Task: estimate the Boltzmann equation in the hybrid HSE06 result for triclinic Y3CuO6 (space group No. 2).
Answer: proportion of κ_lat carried by interband phonon tunnelling at room temperature in HSE06 7.00 %, κL anisotropy (max/min) at room temperature from the HSE06 phonon BTE 1.42, κL along the lowest-κ direction at room temperature (HSE06, BTE) 5.09 W/mK, mean fractional phonon linewidth ⟨Γ/ω⟩ at room temperature from HSE06 3.2 % and orientationally averaged κph at room temperature from the BTE with HSE06 force constants 6.17 W/mK